Simulation summary

| compound | space group | theory | result |
|---|---|---|---|
| CsTlSiSeS2 | C2/m | r2SCAN+rVV10 | NN Si–S separation 2.08 Å; NN Si–Se separation 2.23 Å; NN Tl–S separation 2.94 Å; NN Cs–S separation 3.53 Å |
| C13H13NO3 | P21 | r2SCAN+rVV10 | NN C–H separation 1.08 Å; NN C–O separation 1.23 Å; nearest-neighbour C–C distance 1.34 Å; NN C–N separation 1.38 Å |
| Cs2SbBr5Cl | I4mm | r2SCAN+rVV10 | NN Sb–Cl separation 2.53 Å; NN Sb–Br separation 2.69 Å; NN Cs–Br separation 3.78 Å |
| ScMnNi4 | F-43m | r2SCAN meta-GGA | nearest-neighbour Ni–Ni distance 2.37 Å; NN Mn–Ni separation 2.79 Å; NN Sc–Ni separation 2.79 Å |